Simulation summary

formula & symmetry & method & result \\
\hline
Y4AsP3 & Cmmm & r2SCAN meta-GGA & number of electrons in occupied 4d states per Y atom 1.9; number of electrons in occupied 4s states per As atom 1.5; DOS-weighted average of E − E$_{F}$ over occupied As 4s states -10.28 eV; number of electrons in occupied 4p states per As atom 4.0; DOS-weighted average of E − E$_{F}$ over occupied As 4p states -2.13 eV; number of electrons in occupied 3p states per P atom 4.0 \\
K$_{2}$Mo$_{2}$O$_{7}$ & C2/m & r2SCAN meta-GGA & number of electrons in occupied 3p states per K atom 6.0; centroid of the occupied K 3p PDOS (E$_{VBM}$ = 0) -10.25 eV; number of electrons in occupied 4d states per Mo atom 3.4; centroid of the occupied Mo 4d PDOS (E$_{VBM}$ = 0) -3.08 eV; number of electrons in occupied 2p states per O atom 4.8; centroid of the occupied O 2p PDOS (E$_{VBM}$ = 0) -1.47 eV \\
Sr$_{3}$Mg$_{2}$Bi$_{4}$ & C2/m & r²SCAN+rVV10 & number of electrons in occupied 6s states per Bi atom 1.9; DOS-weighted average of E − E$_{F}$ over occupied Bi 6s states -10.51 eV; number of electrons in occupied 6p states per Bi atom 4.6; DOS-weighted average of E − E$_{F}$ over occupied Bi 6p states -1.89 eV \\
Cs$_{2}$Rb$_{2}$HgSb$_{2}$ & R$\bar{3}$m & r²SCAN+rVV10 & number of electrons in occupied 5s states per Sb atom 1.8; centroid of the occupied Sb 5s PDOS (E$_{VBM}$ = 0) -7.99 eV; number of electrons in occupied 5p states per Sb atom 4.6; centroid of the occupied Sb 5p PDOS (E$_{VBM}$ = 0) -0.79 eV \\
Pu(SO$_{4}$)(TeO$_{3}$) & P2$_{1}$/c & r²SCAN+rVV10 & number of electrons in occupied 5p states per Te atom 1.8; centroid of the occupied Te 5p PDOS (E$_{VBM}$ = 0) -4.17 eV; number of electrons in occupied 3p states per S atom 1.2; centroid of the occupied S 3p PDOS (E$_{VBM}$ = 0) -6.81 eV; number of electrons in occupied 2p states per O atom 4.8; centroid of the occupied O 2p PDOS (E$_{VBM}$ = 0) -3.11 eV \\
GdNiAl & P$\bar{6}$2m & r2SCAN meta-GGA & number of electrons in occupied 5d states per Gd atom 2.3; DOS-weighted average of E − E$_{F}$ over occupied Gd 5d states -2.28 eV; number of electrons in occupied 4f states per Gd atom 7.1; DOS-weighted average of E − E$_{F}$ over occupied Gd 4f states -4.88 eV; number of electrons in occupied 3d states per Ni atom 8.9; DOS-weighted average of E − E$_{F}$ over occupied Ni 3d states -1.93 eV \\
Sc$_{4}$Ni$_{3}$Ga & R$\bar{3}$m & r2SCAN meta-GGA & number of electrons in occupied 3d states per Sc atom 1.9; DOS-weighted average of E − E$_{F}$ over occupied Sc 3d states -2.08 eV; number of electrons in occupied 3d states per Ni atom 8.9; DOS-weighted average of E − E$_{F}$ over occupied Ni 3d states -2.00 eV; number of electrons in occupied 4s states per Ga atom 1.3; DOS-weighted average of E − E$_{F}$ over occupied Ga 4s states -6.75 eV \\
Mn$_{3}$Pd$_{12}$Si & P4/mmm & r2SCAN meta-GGA & number of electrons in occupied 3d states per Mn atom 5.4; DOS-weighted average of E − E$_{F}$ over occupied Mn 3d states -2.87 eV; number of electrons in occupied 4d states per Pd atom 9.3; DOS-weighted average of E − E$_{F}$ over occupied Pd 4d states -2.77 eV; number of electrons in occupied 3p states per Si atom 2.5; DOS-weighted average of E − E$_{F}$ over occupied Si 3p states -4.59 eV \\
Cu3ScO6 & Cmmm & r2SCAN meta-GGA & number of electrons in occupied 3d states per Cu atom 8.9; centroid of the occupied Cu 3d PDOS (E$_{VBM}$ = 0) -3.69 eV; number of electrons in occupied 3d states per Sc atom 1.1; centroid of the occupied Sc 3d PDOS (E$_{VBM}$ = 0) -3.26 eV; number of electrons in occupied 2p states per O atom 5.0; centroid of the occupied O 2p PDOS (E$_{VBM}$ = 0) -3.32 eV \\
SrPt2As2 & P21/c & r2SCAN meta-GGA & number of electrons in occupied 5d states per Pt atom 9.0; DOS-weighted average of E − E$_{F}$ over occupied Pt 5d states -3.66 eV; number of electrons in occupied 4s states per As atom 1.7; DOS-weighted average of E − E$_{F}$ over occupied As 4s states -11.55 eV; number of electrons in occupied 4p states per As atom 3.7; DOS-weighted average of E − E$_{F}$ over occupied As 4p states -4.16 eV \\
La$_{2}$Ni$_{3}$Ga$_{4}$Al & P$\bar{4}$m2 & r2SCAN meta-GGA & number of electrons in occupied 4s states per Ga atom 1.1; DOS-weighted average of E − E$_{F}$ over occupied Ga 4s states -6.50 eV; number of electrons in occupied 4p states per Ga atom 2.3; DOS-weighted average of E − E$_{F}$ over occupied Ga 4p states -2.73 eV; number of electrons in occupied 3p states per Al atom 2.2; DOS-weighted average of E − E$_{F}$ over occupied Al 3p states -3.50 eV \\
TiNb4Mo & P-3m1 & r2SCAN meta-GGA & number of electrons in occupied 3d states per Ti atom 2.7; DOS-weighted average of E − E$_{F}$ over occupied Ti 3d states -1.30 eV; number of electrons in occupied 4d states per Nb atom 4.3; DOS-weighted average of E − E$_{F}$ over occupied Nb 4d states -1.74 eV; number of electrons in occupied 4d states per Mo atom 5.3; DOS-weighted average of E − E$_{F}$ over occupied Mo 4d states -1.77 eV \\
beta-ZrI$_{2}$ & - & r²SCAN+rVV10 & number of electrons in occupied 4d states per Zr atom 3.2; centroid of the occupied Zr 4d PDOS (E$_{VBM}$ = 0) -2.24 eV; number of electrons in occupied 5p states per I atom 5.2; centroid of the occupied I 5p PDOS (E$_{VBM}$ = 0) -4.18 eV \\
ScP$_{2}$S$_{6}$ & R3 & r²SCAN+rVV10 & number of electrons in occupied 3d states per Sc atom 1.6; number of electrons in occupied 3p states per P atom 2.9; number of electrons in occupied 3p states per S atom 4.5; DOS-weighted average of E − E$_{F}$ over occupied S 3p states -2.11 eV \\
RbSnF5 & C2/c & r2SCAN meta-GGA & number of electrons in occupied 2p states per F atom 5.6; centroid of the occupied F 2p PDOS (E$_{VBM}$ = 0) -1.23 eV \\
WCr$_{4}$Ga & F$\bar{4}$3m & r2SCAN meta-GGA & number of electrons in occupied 5d states per W atom 5.0; DOS-weighted average of E − E$_{F}$ over occupied W 5d states -2.70 eV; number of electrons in occupied 3d states per Cr atom 5.2; DOS-weighted average of E − E$_{F}$ over occupied Cr 3d states -2.37 eV; number of electrons in occupied 4s states per Ga atom 1.0; DOS-weighted average of E − E$_{F}$ over occupied Ga 4s states -8.09 eV \\
FeZrTaO$_{6}$ & P4$_{2}$nm & r²SCAN+U & number of electrons in occupied 3d states per Fe atom 5.6; centroid of the occupied Fe 3d PDOS (E$_{VBM}$ = 0) -5.85 eV; number of electrons in occupied 4d states per Zr atom 1.7; centroid of the occupied Zr 4d PDOS (E$_{VBM}$ = 0) -3.47 eV; number of electrons in occupied 5d states per Ta atom 2.3; centroid of the occupied Ta 5d PDOS (E$_{VBM}$ = 0) -3.91 eV \\
Hf$_{3}$CAs & Cmcm & r2SCAN meta-GGA & number of electrons in occupied 5d states per Hf atom 3.0; DOS-weighted average of E − E$_{F}$ over occupied Hf 5d states -2.72 eV; number of electrons in occupied 2p states per C atom 3.3; DOS-weighted average of E − E$_{F}$ over occupied C 2p states -3.57 eV; number of electrons in occupied 4s states per As atom 1.4; DOS-weighted average of E − E$_{F}$ over occupied As 4s states -12.14 eV \\
HgTi(AsO$_{4}$)$_{2}$ & C2/m & r2SCAN meta-GGA & number of electrons in occupied 4p states per As atom 1.1; centroid of the occupied As 4p PDOS (E$_{VBM}$ = 0) -4.83 eV; number of electrons in occupied 2p states per O atom 5.0; centroid of the occupied O 2p PDOS (E$_{VBM}$ = 0) -2.57 eV \\
Mg$_{3}$Ru$_{2}$ZnSn$_{3}$ & P$\bar{6}$2m & r2SCAN meta-GGA & number of electrons in occupied 5p states per Sn atom 3.2; DOS-weighted average of E − E$_{F}$ over occupied Sn 5p states -3.53 eV \\
HfTiAsP & P$\bar{6}$m2 & r2SCAN meta-GGA & number of electrons in occupied 5d states per Hf atom 3.2; number of electrons in occupied 3d states per Ti atom 3.0; DOS-weighted average of E − E$_{F}$ over occupied Ti 3d states -2.53 eV; number of electrons in occupied 4s states per As atom 1.6; DOS-weighted average of E − E$_{F}$ over occupied As 4s states -11.44 eV; number of electrons in occupied 4p states per As atom 3.8 \\
BiMnWO$_{6}$ & Cc & r²SCAN+U & number of electrons in occupied 6s states per Bi atom 1.8; centroid of the occupied Bi 6s PDOS (E$_{VBM}$ = 0) -8.69 eV; number of electrons in occupied 6p states per Bi atom 1.2; centroid of the occupied Bi 6p PDOS (E$_{VBM}$ = 0) -4.71 eV; number of electrons in occupied 3d states per Mn atom 4.9; centroid of the occupied Mn 3d PDOS (E$_{VBM}$ = 0) -3.70 eV \\
Zr$_{4}$AuC$_{2}$Sb & P$\bar{6}$m2 & r2SCAN meta-GGA & number of electrons in occupied 4d states per Zr atom 3.0; DOS-weighted average of E − E$_{F}$ over occupied Zr 4d states -2.81 eV; number of electrons in occupied 5d states per Au atom 9.6; DOS-weighted average of E − E$_{F}$ over occupied Au 5d states -4.85 eV; number of electrons in occupied 2p states per C atom 3.3; DOS-weighted average of E − E$_{F}$ over occupied C 2p states -3.31 eV \\
Mn$_{5}$Fe$_{5}$C$_{4}$ & P1 & r2SCAN meta-GGA & number of electrons in occupied 3d states per Mn atom 5.7; DOS-weighted average of E − E$_{F}$ over occupied Mn 3d states -2.51 eV; number of electrons in occupied 3d states per Fe atom 6.6; DOS-weighted average of E − E$_{F}$ over occupied Fe 3d states -2.88 eV; number of electrons in occupied 2p states per C atom 3.5; DOS-weighted average of E − E$_{F}$ over occupied C 2p states -5.35 eV \\
YFe$_{6}$Sn$_{6}$ & P6/mmm & r2SCAN meta-GGA & number of electrons in occupied 4d states per Y atom 2.5; DOS-weighted average of E − E$_{F}$ over occupied Y 4d states -2.84 eV; number of electrons in occupied 3d states per Fe atom 6.8; DOS-weighted average of E − E$_{F}$ over occupied Fe 3d states -2.90 eV; number of electrons in occupied 5s states per Sn atom 1.4; DOS-weighted average of E − E$_{F}$ over occupied Sn 5s states -8.07 eV \\
TiRhPdIn & F$\bar{4}$3m & r2SCAN meta-GGA & number of electrons in occupied 3d states per Ti atom 2.7; DOS-weighted average of E − E$_{F}$ over occupied Ti 3d states -2.41 eV; number of electrons in occupied 4d states per Rh atom 8.4; DOS-weighted average of E − E$_{F}$ over occupied Rh 4d states -2.76 eV; number of electrons in occupied 4d states per Pd atom 9.3; DOS-weighted average of E − E$_{F}$ over occupied Pd 4d states -3.79 eV \\
La2Ni4As3P & P-4m2 & r2SCAN meta-GGA & number of electrons in occupied 5d states per La atom 2.3; DOS-weighted average of E − E$_{F}$ over occupied La 5d states -3.31 eV; number of electrons in occupied 4f states per La atom 0.2; DOS-weighted average of E − E$_{F}$ over occupied La 4f states -2.06 eV; number of electrons in occupied 3d states per Ni atom 8.9; DOS-weighted average of E − E$_{F}$ over occupied Ni 3d states -2.10 eV \\
Cs2Cu2HgCl6 & C2/m & r²SCAN+rVV10 & number of electrons in occupied 3p states per Cl atom 5.6; centroid of the occupied Cl 3p PDOS (E$_{VBM}$ = 0) -3.43 eV \\
ordered La$_{3}$In$_{0.8}$Al$_{0.2}$ & P4/mmm & r2SCAN meta-GGA & number of electrons in occupied 5d states per La atom 2.3; DOS-weighted average of E − E$_{F}$ over occupied La 5d states -1.05 eV; number of electrons in occupied 4f states per La atom 0.1; DOS-weighted average of E − E$_{F}$ over occupied La 4f states -0.74 eV; number of electrons in occupied 5s states per In atom 1.2; DOS-weighted average of E − E$_{F}$ over occupied In 5s states -5.17 eV \\
YCuP2 & Fmm2 & r2SCAN meta-GGA & number of electrons in occupied 4d states per Y atom 2.1; number of electrons in occupied 3d states per Cu atom 9.7; DOS-weighted average of E − E$_{F}$ over occupied Cu 3d states -3.38 eV; number of electrons in occupied 3p states per P atom 3.8; DOS-weighted average of E − E$_{F}$ over occupied P 3p states -3.66 eV \\
Ba$_{2}$Cu$_{3}$HoO$_{6}$ & P4/mmm, No. 123 & r²SCAN+U & number of electrons in occupied 2p states per O atom 5.2; centroid of the occupied O 2p PDOS (E$_{VBM}$ = 0) -2.70 eV \\
La$_{2}$Zn$_{3}$Si & Fmmm & r2SCAN meta-GGA & number of electrons in occupied 3p states per Si atom 3.5; DOS-weighted average of E − E$_{F}$ over occupied Si 3p states -2.21 eV \\